Calculated properties

| formula | symmetry | functional | number of interstitial electrons per formula unit |
|---|---|---|---|
| AlMg₁₁Y | C2/m, No. 12 | r²SCAN | 4.82 |
| C₂OY₆ | C2/m, No. 12 | r2SCAN+rVV10 | 0.58 |
| AuBa₄P₂ | Imma, No. 74 | r2SCAN+rVV10 | 0.19 |
| ZnZr₈ | I4/mmm, No. 139 | r²SCAN | 0.06 |
| Ag₃LiSr₄ | Pmm2, No. 25 | r²SCAN | 0.52 |
| Ba₂Mg₆Si₃ | P6̄2m, No. 189 | r²SCAN | 1.31 |
| AuMg₄Y | P6̄2m, No. 189 | r²SCAN | 0.24 |